DFT results

LiCdPO4 (space group Pnma) / r²SCAN / Bader volume averaged over Li sites: 3.2 Å3 / Bader volume averaged over Cd sites: 14.7 Å3 / Bader volume averaged over P sites: 2.8 Å3 / Bader volume averaged over O sites: 15.0 Å3
Ba-Pd-Au compound BaPd<sub>2</sub>Au (space group #166) / r²SCAN / ħω_p: 5.22 eV / r.m.s. Fermi speed: 9.17 ×10⁵ m/s / resistivity–mean free path product (ρλ): 16.6 ×10⁻¹⁶ Ω m² / minimum plasma frequency: 2.53 eV / largest principal plasma frequency: 6.14 eV / resistivity–mean free path product along the best axis: 12.2 ×10⁻¹⁶ Ω m²
copper zinc germanide Cu<sub>4</sub>ZnGe (space group #2) / PET-OMat-S (machine-learned potential) / G<sub>Hill</sub>: 28.41 GPa / E<sub>Hill</sub>: 78.52 GPa / Poisson's ratio (Voigt–Reuss–Hill average): 0.382 / isotropic aggregate V<sub>P</sub>: 4.214 km s⁻¹ / speed of sound (shear waves, polycrystal): 1.843 km s⁻¹ / Debye temperature from elastic wave velocities: 263.6 K
Mg-Ga-Al compound MgGa<sub>6</sub>Al<sub>3</sub> (space group #11) / r²SCAN / DOS at the Fermi level: 0.38 per eV per atom
Sr3UO2(TeO3)4 (space group C2/c) / r²SCAN / C11: 55.5 GPa / C12: 22.8 GPa / C13: 11.3 GPa / C22: 88.8 GPa / C23: 27.0 GPa / C33: 68.9 GPa
MoRu (space group P-6m2) / GGA-PBEsol / lowest Γ-point phonon frequency excluding acoustic modes (imaginary reported as negative): 139.9 1/cm / ρ<sub>ph</sub>(300 K) in the ab plane: 15.10 μΩ·cm / ρ<sub>ph</sub>(300 K) along c: 16.85 μΩ·cm / e-ph coupling constant: 0.714 / 300 K electron mean free path: 4.417 nm
germanium monosulfide (100) (Pnma)/platinum disulfide (0001) (P-3m1) interface / r2SCAN+rVV10 / ideal work of separation (W<sub>sep</sub>): 0.34 J/m2 / minimum interfacial distance: 3.14 Å / interface dipole Δ: -0.27 eV
strontium platinum phosphide SrPtP<sub>2</sub> (space group #63) / r²SCAN / ε<sub>2</sub> at 0.5 eV excluding the intraband (Drude) term: 9.6 / ε<sub>2</sub> at 0.75 eV excluding the intraband (Drude) term: 4.7 / ε<sub>2</sub> at 1 eV excluding the intraband (Drude) term: 4.6 / ε<sub>2</sub> at 1.25 eV excluding the intraband (Drude) term: 4.7 / ε<sub>2</sub> at 1.5 eV excluding the intraband (Drude) term: 8.2 / ε<sub>2</sub> at 2 eV excluding the intraband (Drude) term: 11